Calculated properties

We ran r2SCAN on V₂Co₃Sn₂ (R3m) (remark: the magnetic order is undecided) and found that its total magnetic moment per atom is 0.4 μB per atom.
We ran r²SCAN+rVV10 with HSE06 band edges on Fe on K's site in CsK2Sb (Fm-3m) (in the growth that favours it most) and found that its formation energy in the +2 charge state with the Fermi level at the valence band maximum is 1.84 eV, its formation energy in the +1 charge state with the Fermi level at the valence band maximum is 1.78 eV, its formation energy in the 0 charge state with the Fermi level at the valence band maximum is 2.84 eV, its formation energy in the -1 charge state with the Fermi level at the valence band maximum is 3.68 eV, its formation energy in the -2 charge state with the Fermi level at the valence band maximum is 5.73 eV and its formation energy in the -3 charge state with the Fermi level at the valence band maximum is 8.04 eV.
When Ba2MgFe2B2P4O18 (P-1) is calculated with r²SCAN+U, the total magnetic moment per atom is 0.0 μB per atom.
We ran r²SCAN+rVV10 on Fr₂ReI₆ (Fm3̄m) and found that its cell volume per atom is 42 Å³ per atom.
We ran PET-OMat-S (machine-learned potential) on V₂PdAg (P4/mmm) and found that its lowest ω_opt(Γ) (< 0 if imaginary) is 80.84 cm^-1.
When LiIn₃F₆ (Fm3̄m) is calculated with r2SCAN, the conduction-band density-of-states effective mass is 1.3 m0, the effective density of states in the conduction band at 300 K is 3.7e+19 per cm³, the spacing of the two lowest CBs is 1.29 eV, the mh* is 1.7 m0, the hole DOS mass mdh is 4.0 m0 and the hole effective density of states (Nv) at 300 K is 2e+20 per cm³.
When AuIn3O6 (C2/m) (bands: hse06, direction: fastest, kelvin: 300, field: 300, length: 50) is calculated with ensemble Monte Carlo (on r²SCAN's valleys corrected by HSE06), the maximum of the electron velocity–field curve is 2.24 10⁷ cm/s, the electric field to reach 90% of the maximum electron drift velocity is 160 kV/cm, the average electron velocity over the first 50 nm at 300 kV/cm is 2.39 10⁷ cm/s and the longitudinal electron mobility (∥ E, Monte Carlo) is 340 cm2/V·s.
We ran N12 on PdS₂I₆ (P1̄) (remark: doubtful: it includes the strain energy of another functional's geometry) and found that its ΔHf is 0.0 eV atom⁻¹.
When neutral Hf_Sr in strontium hafnium oxide (R3̄c) (calculated in a cell of 40 atoms) is calculated with DD-r²SCANH, the theoretical widest band gap in the vicinity of the Fermi level is 4.237 eV and the theoretical HOMO-LUMO energy gap ΔEHL is 2.720 eV. Experiment gives undoped SrHfO3 (cubic perovskite, Pm-3m) a band gap of 6.1 eV.
When Ta2C (I4/mcm) is calculated with MS1, the theoretical band gap is 0.0 eV. Measurements on Ta2C (hexagonal) find a band gap of 0 eV (metallic, no gap).
We ran r2SCAN on KCu₃O₂(AsO₄)₂ (C2/m) and found that its incompressibility is 51 GPa.
We ran r²SCAN+rVV10 on an YAl₃Cl₁₂(101̄0) slab (P3₁12) (terminated by 2 Cl over 2 Cl (out of YCl₂), 2 Al, 2 Cl, 2 Cl, 2 Cl and Y₂Cl₆, from the bulk band edges) and found that its E_vac − E_CBM is 4.1 eV.
We ran r2SCAN on Fe₅AlSi₄ (P4/mmm) and found that its stiffness matrix element C11 is 491 GPa, its stiffness matrix element C12 is 144 GPa, its stiffness matrix element C13 is 143 GPa, its stiffness matrix element C33 is 478 GPa, its stiffness matrix element C44 is 146 GPa and its stiffness matrix element C66 is 152 GPa.
We ran HSE06 on S_Zr in Zr–O glass (33.3 at.% Zr and 66.7 at.% O) (remark: this method missed its lab check; a learned potential made the glass) and found that its 1σ site-to-site variation in the vertical trap level above EV, charge state change +1 to 0 is 0.27 eV and its 1σ site-to-site variation in the vertical trap level above EV, charge state change -1 to 0 is 0.41 eV.
We ran rMGGAC on RbAuC₂ (P4/mmm) (uniaxial [001] strain of -4.5%) and found that its theoretical Eg (direct) is 2.081 eV.
When AgCaScF₆ (P3) is calculated with PBEsol, the VRH shear modulus G is 37.80 GPa, the VRH Young's modulus is 101.1 GPa, the elastic tensor component C11 is 142.0 GPa, the elastic tensor component C12 is 74.96 GPa and the elastic tensor component C13 is 85.31 GPa.
When Sr₂PtNiO₆ (R3̄) is calculated with HSE06, the theoretical band gap is 0.7 eV.
We ran r2SCAN on SrYO₂ (Fd3̄m) and found that its total magnetic moment per atom is 0.0 μB per atom.
When a SrHg₂In₂(100) slab (I4/mmm) (4.6 Å thick film) is calculated with r2SCAN, the E_surf is 0.6 J/m².
When In5Te (Cm) is calculated with r2SCAN, the Te-site Vzz is 7.93 ×10²¹ V/m² and the EFG asymmetry parameter η at the Te site is 0.89.
When BaSrSiO4 (P21/m) is calculated with HSE06, the length of lattice vector a is 5.646 Å, the b-axis lattice constant is 5.838 Å and the cell parameter along the c axis is 7.231 Å.
When CaAgVO₄ (P2₁/m) is calculated with r2SCAN, the conduction-band density-of-states effective mass is 5.1 m0, the effective density of states in the conduction band at 300 K is 2.9e+20 per cm³, the spacing of the two lowest CBs is 0.00 eV, the mh* is 5.3 m0, the hole DOS mass mdh is 8.6 m0 and the hole effective density of states (Nv) at 300 K is 6.4e+20 per cm³.
We ran Boltzmann equation in PET-OMat, on a structure that the potential relaxed and DFT didn't on MgHf₂VO₆ (R3) (temperature: 300) and found that its relative weight of the Wigner coherence term in κ_lat at 300 K (BTE with an ML interatomic potential) is 2.00 %, its τ_4ph⁻¹/τ_tot⁻¹ for heat-carrying phonons at T = 300 K (machine-learned potential, Boltzmann equation) is 3.0 %, its thermal-conductivity-weighted median phonon mean free path at 300 K from the BTE with a machine-learning interatomic potential is 78.0 nm, its lattice thermal conductivity along the a axis at 300 K from the Boltzmann transport equation with a machine learning interatomic potential is 9.88 W/mK, its MLIP-BTE κl ∥ b at 300 K is 9.88 W/mK and its MLIP-based BTE lattice thermal conductivity along c at 300 K is 11.13 W/mK.
We ran HSE06 on O on N's site in Zn(N3)2 (P21/c) (site 4e at 0.16 0.54 0.67) and found that its (+/−) defect level above the top of the valence band is 1.94 eV and its (+/−) defect level below the bottom of the conduction band is 2.97 eV.